Compound & Method & Remark & Theoretical band gap including tail states [eV] \\
\hline
amorphous Si–Mg–O–N (30.4 at.% Si, 7.1 at.% Mg, 51.2 at.% O and 11.2 at.% N) & hybrid DFT (HSE06) & a learned potential made the glass & 4.857 \\